Computed values

r²SCAN gives Co2SrGeAs [I4mm] a field gradient Vzz (As) of 8.52 ×10²¹ V/m², a field gradient's asymmetry (As) of 0.07, a quadrupole coupling size (As) of 64.1 MHz and a highest NQR line (As) of 32.1 MHz.
r²SCAN with HSE06 band edges gives the Fe_Al defect in Al2Ca3O6 [I4/mmm] an emission width at 300 K (hole capture at charge -1) of 0.72 eV.
r²SCAN+rVV10 with HSE06 band edges gives the NaMgF3 (001)/YScO3 (100) interface a valence offset (film less substrate) of -3.67 eV and a conduction offset (film less substrate) of -0.365 eV.
r²SCAN with HSE06 band edges gives the H_i defect in SnS2 [Fd-3m] (Δμ at the growth limit of lowest defect ΔHf) a formation energy with Fermi level in mid gap of 0.51 eV.
r²SCAN gives LaAgW2O8 [C2/m] a hole mass (at 7° from the normal to the bc plane) of 1.5 m_e and a hole mass (at 7° from c) of 30 m_e.
r²SCAN predicts that CoZrHf [Ima2] has a shear modulus of 35.2 GPa, a Young's modulus of 96.3 GPa, a Poisson ratio of 0.37, a density of 9.95 g/cm³, a hydrostatic bulk modulus of 119 GPa and a universal anisotropy index of 1.9.
r²SCAN gives ZnAu4Cu3 [I4/mmm] (remark: metallic, and in good metals electrons carry most of the heat) a bulk over shear modulus of 5.74, a longitudinal sound speed of 3.57 km/s, a transverse sound speed of 1.34 km/s, a mean sound speed of 1.52 km/s, a Debye temperature of 185 K and a minimum lattice thermal conductivity of 0.58 W/(m K).
r²SCAN+rVV10 predicts that Tl2Cs2Se3 [C2/m] has an electrons per atom (filled shells, Cs 5p) of 6.0, a band centre from the valence band top (filled shells, Cs 5p) of -8.76 eV, an electrons per atom (filled shells, Tl 6s) of 1.6, a band centre from the valence band top (filled shells, Tl 6s) of -5.34 eV, an electrons per atom (filled shells, Tl 6p) of 1.3 and an electrons per atom (filled shells, Se 4p) of 4.7.
r²SCAN gives Zn2Mg2SrGe2 [R-3m] a permittivity at 633 nm (ε1) of 6.7 and a permittivity at 633 nm (ε2) of 25.
HSEsol gives a (010)-cut slab of MnCa2O4 (thickness t ≈ 14 Å (ordered-cell indices), Pb substitution at the outermost Ca sites) an electron affinity of 3.56 eV.
r²SCAN+rVV10 predicts that La7PCl12 [R-3] has an electron mass (in the ab plane) of 23 m_e and an electron mass (along c) of 0.43 m_e.
PBEsol predicts that Mg2Pd3Sb [P-3m1] has a phonon-limited resistivity at 300 K of 18.2 μΩ cm.
r²SCAN+U gives CuLi2Cl4 [C2/m] a volume of 19.1 Å³/atom.
r²SCAN predicts that the dilute B_Si defect in NiCo3Si8 [Pm-3m] (remark: with a chemical potential of -0.3 eV for the replaced atom) has a heat of solution from its element of 1.71 eV.
r²SCAN gives Ga6Fe6Sc(010) surface [Immm] a surface energy of 1.66 J/m2.
HSEsol gives MnFe2SiGe [Pmma] a density of states within about 0.4 eV of the Fermi level of 0.377 states/eV per atom, a spin polarisation near the Fermi level of -34.62 % and a largest spin moment on one atom of 3.751 μB.
r²SCAN+rVV10 predicts that K (110) on a ThO2 (111) substrate (remark: this method failed a lab check: a work of adhesion's change between two substrates) has a work of separation of 0.24 J/m², a work of adhesion (at most twice the metal's surface energy) of 0.24 J/m² and a contact angle of 34 degrees.
HSE06 gives Cd4PoSe3 [Pmm2] a calculated least direct gap of 0.61 eV, a calculated band gap with spin-orbit coupling of 0.26 eV and a calculated least direct gap with spin-orbit coupling of 0.26 eV.
r²SCAN+rVV10 predicts that FeY6Br10 [P-1] has a net magnetic moment of 0.12 μB/atom.
the study of a defect in DD-RSH-CAM (with r²SCAN's lattice and size correction) predicts that the Be_i defect in CuAu-ordered GaAs0.5P0.5 has a defect's donor level by DD-RSH-CAM, below the conduction-band bottom of 0.19 eV and a defect's deepest level by DD-RSH-CAM, from the nearer band edge of 0.58 eV.
r²SCAN predicts that Ba2AgZn6Ga [C2/m] has a field gradient Vzz (Ga) of 3.29 ×10²¹ V/m², a field gradient's asymmetry (Ga) of 0.41, a quadrupole coupling size (Ga) of 13.6 MHz and a highest NQR line (Ga) of 6.99 MHz.
r²SCAN predicts that V3Mg2S5 [C2/m] has a volume of 16.6 Å³/atom.
PET-OMAD-S (machine-learned potential) predicts that Ga2Ir3Sr [P6/mmm] (remark: without LO-TO splitting) has a highest zone-center phonon frequency of 278 cm-1.
r²SCAN predicts that AlRhPt2 [Cmmm] has a plasma frequency of 6.09 eV, a rms Fermi velocity of 5.60 ×10⁵ m/s, a resistivity times mean free path of 7.82 ×10⁻¹⁶ Ω m², a lowest plasma frequency of 5.25 eV, a highest plasma frequency of 7.13 eV and a resistivity times mean free path along best axis of 5.82 ×10⁻¹⁶ Ω m².